θ-aluminum(III) oxide, aluminum-site vacancy (V_{Al}); HSE06 (remark: another spin is within 0.1 eV); defect magnetic moment μ in the q = 0 state 3 Bohr magnetons